Simulation summary

Crystal & Space group & Functional & Result \\
\hline
La12Co6Zn & Im-3 & r2SCAN with spin–orbit coupling & magnetic anisotropy constant K 0.12 MJ/m³; MAE 0.067 meV per magnetic atom \\
VFeIrGa & F4̄3m, cubic & r2SCAN with spin–orbit coupling & magnetic anisotropy constant K -4.52 MJ/m³; MAE -1.5 meV per magnetic atom \\
CrRh₃Zn₂ & Cmmm, orthorhombic & r2SCAN with spin–orbit coupling & magnetic anisotropy constant K 0.53 MJ/m³; MAE 0.27 meV per magnetic atom \\
Ti₂TaFe₃ & P4/mmm, tetragonal & r2SCAN with spin–orbit coupling & magnetic anisotropy constant K 2.70 MJ/m³; MAE 0.46 meV per magnetic atom \\
NbVAs₂ & Pnma, orthorhombic & r2SCAN with spin–orbit coupling & magnetic anisotropy constant K 0.16 MJ/m³; MAE 0.066 meV per magnetic atom \\
CrCo₅ & Amm2, orthorhombic & r2SCAN with spin–orbit coupling & magnetic anisotropy constant K 0.38 MJ/m³; MAE 0.026 meV per magnetic atom; anisotropy field 0.92 T; hardness parameter κ 0.67; theoretical (BH)_max 209 kJ/m³; spin contribution to the magnetization 1.03 T \\
Sr₂FeRuO₆ & Fm3̄m, cubic & r2SCAN with spin–orbit coupling & magnetic anisotropy constant K -0.19 MJ/m³; MAE -0.072 meV per magnetic atom \\